{"formula": "Tl4SiS4", "sg": "Cc", "xc": "HSE06 hybrid DFT", "net magnetization [μB per atom]": 0.0}
{"formula": "GaAl2N3 (gallium aluminum nitride)", "sg": "Cc", "case": "Si at the Al position, 4a position (0.5, 0.08, 0.5), optimal growth conditions for forming this defect", "xc": "r2SCAN with HSE06 band edges", "defect formation energy of the +1 charge state for EF at the valence band edge [eV]": -2.75, "defect formation energy of the 0 charge state for EF at the valence band edge [eV]": 1.74}
{"formula": "V6CrFe2", "sg": "P-3m1", "xc": "r2SCAN meta-GGA", "resistivity–mean free path product along the worst axis [×10⁻¹⁶ Ω m²]": 12.0, "spin polarization of the current [%]": -23}
{"formula": "C18H30CoN8O10", "sg": "P-1", "xc": "r2SCAN+rVV10", "elastic stiffness C24 [GPa]": -5.1, "elastic stiffness C25 [GPa]": 1.4, "elastic stiffness C26 [GPa]": 2.3, "elastic stiffness C34 [GPa]": -1.1, "elastic stiffness C35 [GPa]": -2.8, "elastic stiffness C36 [GPa]": 1.4}
{"formula": "CdZn2Te3 (cadmium zinc telluride)", "sg": "Cc", "case": "H interstitial, in the growth limit that most favours this defect", "xc": "r2SCAN+rVV10 with HSE06 band edges", "defect formation energy of the +1 charge state for EF at the valence band edge [eV]": 1.22, "defect formation energy of the -1 charge state for EF at the valence band edge [eV]": 3.28}
{"formula": "Ta13C12Sb", "sg": "R-3m", "xc": "r2SCAN meta-GGA", "atomic volume [Å³ per atom]": 12}
{"formula": "Sc-Ag-Sn compound ScAg2Sn", "sg": "Pmmn", "xc": "r2SCAN meta-GGA", "wavelength of the dip in R(λ) [nm]": 390, "reflectivity at the dip wavelength [%]": 40}
{"formula": "YMoO4", "sg": "C2/c", "xc": "r2SCAN+U", "average Bader volume of Y [Å³]": 11.9, "average Bader volume of Mo [Å³]": 10.1, "average Bader volume of O [Å³]": 12.8}
{"formula": "Ni52Si29Nb19 metallic glass", "xc": "r2SCAN meta-GGA", "remark": "a learned potential made the glass; this method failed its lab check", "total thermal conductivity at 600 K [W/m·K]": 8.59}
{"formula": "Sc6Sn2ON", "sg": "Fm-3m", "xc": "r2SCAN meta-GGA", "real relative permittivity (n² − k²) at 633 nm": -1.0, "Im(ε) at 633 nm": 5.7}
{"formula": "PtCu2Au8", "sg": "C2/m", "xc": "r2SCAN meta-GGA", "Vzz(Cu) [×10²¹ V/m²]": -0.45, "quadrupole asymmetry parameter for copper": 0.97, "Cu quadrupolar coupling constant CQ (absolute value) [MHz]": 2.38, "highest pure quadrupole resonance frequency of copper [MHz]": 1.36}
{"formula": "Sr3AlO4F", "sg": "I4/mcm", "xc": "r2SCAN meta-GGA", "theoretical energy band gap [eV]": 5.0}
{"formula": "Cs3Hg2F9 (cesium mercury fluoride)", "sg": "P-3m1", "xc": "HSE06 hybrid DFT", "theoretical energy band gap [eV]": 0.5}
{"formula": "Al2Si4O10(O2)", "sg": "P-1", "xc": "DD-RSH-CAM", "theoretical energy band gap [eV]": 9.6}
{"formula": "BaMnS2 (barium manganese sulfide)", "sg": "Pnma", "xc": "r2SCAN+rVV10", "net magnetization [μB per atom]": 0.0}
{"formula": "Sr4ZrN4 (strontium zirconium nitride)", "sg": "P-1", "xc": "r2SCAN meta-GGA", "4d orbital population per Zr atom (occupied states)": 2.7, "zirconium 4d band centre (filled states only, valence band top at zero) [eV]": -2.13, "2p orbital population per N atom (occupied states)": 4.6, "nitrogen 2p band centre (filled states only, valence band top at zero) [eV]": -1.11}
{"formula": "a-Al0.65Si0.35O1.117N0.372", "xc": "r2SCAN+rVV10", "remark": "a learned potential made the glass", "clamped-ion relative permittivity": 3.00, "εs": 7.96}
{"formula": "Hf2TiN2 (hafnium titanium nitride)", "sg": "Pnma", "xc": "r2SCAN meta-GGA", "⟨q_Bader⟩(Hf) [e]": 1.50, "⟨q_Bader⟩(Ti) [e]": 0.96, "⟨q_Bader⟩(N) [e]": -1.98}
{"formula": "Tl3Mn2CrS6", "sg": "C2/m", "xc": "r2SCAN meta-GGA", "resistivity–mean free path product along the worst axis [×10⁻¹⁶ Ω m²]": 58.8, "spin polarization of the current [%]": 99}
{"formula": "SnS0.9Te0.1", "sg": "Pnma", "case": "random alloy", "xc": "r2SCAN+rVV10", "atomic volume [Å³ per atom]": 26}
{"formula": "Ca2LaUS6 (calcium lanthanum uranium sulfide)", "sg": "R3", "xc": "r2SCAN+rVV10", "formation energy relative to the convex hull [meV per atom]": 104, "crystal binding energy relative to isolated atoms [eV/atom]": 5.41, "ρ [g/cc]": 4.07, "DFT+SOC formation energy [eV/atom]": -2.109}
{"formula": "Hg0.0625Cd0.9375S0.75Te0.25/Hg0.6875Mg0.3125Se0.8125Te0.1875 heterojunction, strained to GaSb (001)", "xc": "HSE06+SOC", "conduction-band offset (Hg0.6875Mg0.3125Se0.8125Te0.1875 minus Hg0.0625Cd0.9375S0.75Te0.25) [eV]": -0.537, "valence-band offset (Hg0.0625Cd0.9375S0.75Te0.25 minus Hg0.6875Mg0.3125Se0.8125Te0.1875) [eV]": -0.181, "theoretical energy gap of Hg0.0625Cd0.9375S0.75Te0.25 [eV]": 1.306, "theoretical energy gap of Hg0.6875Mg0.3125Se0.8125Te0.1875 [eV]": 0.588}
{"formula": "SbSiTe3", "sg": "R-3", "xc": "r2SCAN+rVV10", "ΔHf [eV/atom]": -0.1}
{"formula": "Ce-Au-Zn compound CeAuZn", "sg": "Pnma", "xc": "r2SCAN meta-GGA", "NN Au–Zn separation [Å]": 2.68, "NN Ce–Au separation [Å]": 3.12}